Computed values

| crystal | space group | method | calculated spin-orbit-corrected G0W0 minimum direct gap [eV] | calculated offset of the smallest direct gap above the band gap in G0W0 with SOC [eV] |
|---|---|---|---|---|
| Li2Cd3GeTe3Se2S | P1, triclinic | G0W0 from r2SCAN (with r2SCAN's spin-orbit coupling added) | 1.94 | 0.00 |